First-principles data

According to PBE+D3(BJ), orthorhombic CO5Sb2 (space group Imm2) has a unit cell volume (Z = 2) of 208.6 Å³ and a volume per atom of 13.04 Å³.

According to PBEsol, tetragonal Au2Ga2Sb (space group I4/mmm) has a unit cell volume of 193.2 Å³ and a number of atoms in the cell of 10.

At the r2SCAN+rVV10 level, tetragonal AlNaTe2 (space group I-42d) shows a unit cell volume (16 atoms) of 530.1 Å³.

At the PBE level, monoclinic Cl5Ta (space group C2/m) (remark: it relaxed far from the starting structure) shows a unit cell volume (Z = 12) of 2596 Å³.

According to PBEsol, hexagonal Co3N has a unit cell volume of 73.79 Å³ and a number of atoms in the cell of 8.

According to MACE-MPA-0 (machine-learned potential), Sc5TiIn6 (space group Immm) has a unit cell volume of 529.9 Å³ and a number of formula units Z of 2.

At the PBEsol level, trigonal Fe3InV2 (space group P-3m1) shows a unit cell volume (Z = 1) of 74.76 Å³.

According to r2SCAN+U+rVV10, trigonal AgCl6CrK2 (space group P-3m1) has a unit cell volume (Z = 1) of 262.8 Å³ and a volume per atom of 26.28 Å³.

At the r2SCAN level, MgMoO4·H2O (space group P-1) shows a unit cell volume (18 atoms) of 211.9 Å³.

According to r2SCAN, triclinic Cs2GeLi2O4 (space group P-1) has a unit cell volume (Z = 2) of 301.3 Å³.

According to r2SCAN+rVV10, triclinic BeCl6CrCs2 (space group P-1) has a unit cell volume (20 atoms) of 550.4 Å³.

According to PBEsol, rhombohedral CuLaLiPd (space group R3m) has a unit cell volume (hexagonal axes, Z = 3) of 232.8 Å³.

At the r2SCAN level, hexagonal CaS (space group P63/mmc) shows a unit cell volume (24 atoms) of 554.9 Å³.

At the r2SCAN+rVV10 level, NaLu2AgO4 (space group P-3m1) shows a unit cell volume (Z = 1) of 113.8 Å³.

According to TPSS, rhombohedral AgBaCdPd (space group R3m) has a unit cell volume (hexagonal axes, 12 atoms) of 321.3 Å³.

At the r2SCAN+rVV10 level, rhombohedral IPRa2 (space group R-3m) shows a unit cell volume (hexagonal axes) of 522.6 Å³ and a number of formula units Z of 3.

At the r2SCAN+D3(BJ) level, NbVMo2Se8 (space group Pmm2) shows a unit cell volume of 249.2 Å³, a number of formula units Z of 1 and a volume per atom of 20.76 Å³.

At the r2SCAN level, TiWSn2 (space group P3m1) shows a unit cell volume of 1894 Å³, a number of atoms in the cell of 80 and a volume per atom of 23.68 Å³.

At the CHGNet 0.3.0+D3(BJ) (machine-learned potential) level, 4H-SiC (space group P63mc) shows a unit cell volume of 82.09 Å³ and a number of formula units Z of 4.

At the r2SCAN level, monoclinic CrSe3Ti (space group P21/m) shows a unit cell volume (10 atoms) of 208.3 Å³.

According to PBEsol, orthorhombic AlLu2Si2 (space group Immm) has a unit cell volume (Z = 2) of 185.1 Å³.

According to MACE-MPA-0+D3(BJ) (machine-learned potential), monoclinic Mg5O7Zn2 (space group C2/m) has a unit cell volume (Z = 2) of 266.2 Å³ and a volume per atom of 9.509 Å³.

According to MS2, LaYSeTe (space group R3m) has a unit cell volume (hexagonal axes, 12 atoms) of 339.1 Å³.

According to r2SCAN, orthorhombic Ba6CaSr5 (space group Immm) has a unit cell volume of 1456 Å³ and a number of atoms in the cell of 24.